Sc4In2GaN7 in R3m by r²SCAN -> volume of the conventional unit cell (hexagonal axes) 480.9 Å³, number of formula units Z 3, volume per atom 11.45 Å³
Ge4O9Sr in No. 150 by r²SCAN -> volume of the conventional unit cell 534.7 Å³, number of formula units Z 3
Zn5S3SeTe in Imm2 by r²SCAN -> volume of the conventional unit cell 436.5 Å³, number of formula units Z 2, volume per atom 21.82 Å³
Hf2Si6Ti in No. 21 by PET-OMat-S (machine-learned potential) -> volume of the conventional unit cell (Z = 2) 281.2 Å³
NaPdSr3 in No. 107 by HSE06 -> volume of the conventional unit cell (Z = 2) 443.5 Å³
Ba3CaSe2Te2 in No. 65 by PBEsol -> volume of the conventional unit cell 580.7 Å³, number of formula units Z 2
CaLa2Pd2 in No. 127 by r²SCAN -> volume of the conventional unit cell 271.1 Å³, number of formula units Z 2
PtGe2 in P21/c by r²SCAN -> volume of the conventional unit cell 326.2 Å³, number of formula units Z 6
ordered In0.125Ga0.625Al0.25P0.25As0.75 in No. 42 by PBEsol -> volume of the conventional unit cell (64 atoms) 1454 Å³, volume per atom 22.71 Å³
ordered Cs0.5Li0.5NH2SO3 in No. 2 by r²SCAN -> volume of the conventional unit cell 406.4 Å³, number of atoms in the cell 32
K2SrPbI6 in Fm-3m by PET-OMAD-S (machine-learned potential) -> volume of the conventional unit cell (40 atoms) 1984 Å³
TiPt3Se6Te2 in P3m1 by r2SCAN+D3(BJ) -> volume of the conventional unit cell (12 atoms) 269.0 Å³
GaBN2 in R3m by optB88-vdW -> volume of the conventional unit cell (hexagonal axes, 12 atoms) 106.8 Å³, volume per atom 8.902 Å³
Cs2CuInCl6 in Imm2 by r2SCAN+rVV10 -> volume of the conventional unit cell 542.4 Å³, number of formula units Z 2, volume per atom 27.12 Å³
AlB2NP2 in No. 156 by r²SCAN -> volume of the conventional unit cell 67.46 Å³, number of formula units Z 1
ordered Sn0.1Si0.3Ge0.6 in No. 8 by HSE06 -> volume of the conventional unit cell 461.4 Å³, number of atoms in the cell 20
InSb3Te6 in No. 160 by rev-vdW-DF2 -> volume of the conventional unit cell (hexagonal axes) 967.2 Å³, number of formula units Z 3, volume per atom 32.24 Å³
CaCu2Li3 in No. 191 by r²SCAN -> volume of the conventional unit cell (Z = 1) 107.4 Å³
Ag4CuRh in No. 97 by HSE06 -> volume of the conventional unit cell (12 atoms) 204.0 Å³, volume per atom 17.00 Å³
Au3CuSn4 in P-3m1 by MACE-MPA-0 (machine-learned potential) -> volume of the conventional unit cell 181.8 Å³, number of atoms in the cell 8
Sr2HfZrO6 in I4/m by SevenNet-l3i5+D3(BJ) (machine-learned potential) -> volume of the conventional unit cell (20 atoms) 278.0 Å³
GaInS2 in No. 11 by r2SCAN+rVV10 -> volume of the conventional unit cell 191.3 Å³, number of formula units Z 2
Ga2O6Sr3 in No. 148 by HSE06 -> volume of the conventional unit cell (hexagonal axes, 99 atoms) 1607 Å³, volume per atom 16.23 Å³
BeCdSe2 in No. 33 by r²SCAN -> volume of the conventional unit cell (Z = 4) 355.7 Å³, volume per atom 22.23 Å³
Fe3Pd2Pt in No. 47 by PBEsol -> volume of the conventional unit cell 79.69 Å³, number of formula units Z 1, volume per atom 13.28 Å³
KSbSn in No. 186 by MS2 -> volume of the conventional unit cell 217.2 Å³, number of atoms in the cell 6
NiGaSb in R-3m by PBEsol -> volume of the conventional unit cell (hexagonal axes) 317.6 Å³, number of atoms in the cell 18
Si4TaTi in No. 11 by LDA -> volume of the conventional unit cell (Z = 2) 169.0 Å³, volume per atom 14.08 Å³
Sn4Ge3Si5 in Cm by PET-OMAD-S (machine-learned potential) -> volume of the conventional unit cell (24 atoms) 656.8 Å³
orthorhombic FeTe2 by PET-OMat-S (machine-learned potential) -> volume of the conventional unit cell (6 atoms) 127.6 Å³, volume per atom 21.26 Å³
Cu2MgS4Sn in No. 111 by r²SCAN -> volume of the conventional unit cell (Z = 1) 164.3 Å³, volume per atom 20.54 Å³
GeHfMo in No. 62 by r²SCAN -> volume of the conventional unit cell 204.8 Å³, number of formula units Z 4